Calculated properties

* AcGaSiH (space group P3m1): DFT-r2SCAN unit cell volume (Z = 1) 75.88 Å³, volume per atom 18.97 Å³
* LiPdSi2 (space group Cmcm): PET-OMat-S (machine-learned potential) unit cell volume (16 atoms) 255.0 Å³
* ZrS5 (space group Cmcm): MACE-MPA-0+D3(BJ) (machine-learned potential) unit cell volume (24 atoms) 545.6 Å³
* Pb3Si3N8 (space group R-3m): DFT-PBE unit cell volume (hexagonal axes, 42 atoms) 499.9 Å³
* In6PAs2Sb3 (space group Cm): vdW-DF-cx unit cell volume (Z = 2) 761.3 Å³
* lanthanum indium scandium oxide (LaIn2ScO6) (space group R3): SevenNet-0 (machine-learned potential) unit cell volume (hexagonal axes, Z = 3) 415.5 Å³, volume per atom 13.85 Å³
* Cu2PdAuSn2 intermetallic (space group P4/nmm): DFT-PBEsol unit cell volume (12 atoms) 203.9 Å³
* potassium gold germanide (K4Au7Ge2) (space group R-3m): DFT-PBE unit cell volume (hexagonal axes) 1072 Å³, number of formula units Z 3